DFT results

compound	space group	method	remark	top optical phonon [cm-1]
AgSb₂Se₃Cl	C2/m	r²SCAN+rVV10	without LO-TO splitting	221